First-principles data

MnZnGaGe2 [Cmme] by r²SCAN -> ρ 6.49 g cm⁻³, cohesion energy 3.01 eV atom⁻¹, density of states at the Fermi level 0.399 per eV per atom
ordered In$_{0.5}$Al$_{0.5}$N [Pmc2$_1$] by r²SCAN -> average volume per atom 12.8 Å^3/atom